DFT results

r²SCAN predicts that Ag9Zn2Al [P4/mmm] has a L* value of 91, an a* of -2, a CIELAB b* of 4 and a metric chroma C*ab of 4. r²SCAN predicts that Ca5Mg2Zn [Pbam] has a L* value of 87, an a* of 1, a CIELAB b* of 7 and a metric chroma C*ab of 7. r²SCAN predicts that NbNiCu [Imm2, #44] has a L* value of 78, an a* of 1, a CIELAB b* of -3 and a metric chroma C*ab of 4. r²SCAN gives TaNb2Sn [P42/mmc] a L* value of 79, an a* of 0.00, a CIELAB b* of 2 and a metric chroma C*ab of 2.